Computed values

## In₃PdRh₂Y₃ (P-62m)
PBEsol results
unit cell volume (Z = 1): 186.4 Å³
volume per atom: 20.72 Å³

## Tl2HSeBr (P21/m)
PBEsol results
volume of the conventional unit cell (Z = 2): 262.9 Å³

## CaSe₂ (I4/mcm)
r2SCAN results
unit cell volume (Z = 4): 295.0 Å³

## WTiN₃ (Pnma)
r2SCAN results
unit cell volume (Z = 4): 184.8 Å³
volume per atom: 9.240 Å³